Formula  Symmetry  Case  Functional  Remark  Result
LaCoPO  P4/nmm  -  r²SCAN  -  mean Bader basin volume (La) 19.1 Å³; mean Bader basin volume (Co) 12.4 Å³; mean Bader basin volume (P) 21.0 Å³; mean Bader basin volume (O) 12.9 Å³
AlGeF5  Immm  -  r²SCAN  -  hole mass (along a) 1.2 m_e; hole mass (along b) 20 m_e
Ba8NiAu2  C2/m  -  r2SCAN+rVV10  -  nearest neighbours (Ba–Ni) 3.01 Å; nearest neighbours (Ba–Au) 3.21 Å
TiO2  -  Li migration by the interstitial mechanism, anatase, charge +1  CCSD(T) embedded in RPA+  this method missed its lab check  migration barrier (in all three dimensions) 0.59 eV